Crystal & Space group & Theory & Cell volume V (20 atoms) [Å³] \\
\hline
GeISbSe2 & #12 & r2SCAN+rVV10 & 566.4 \\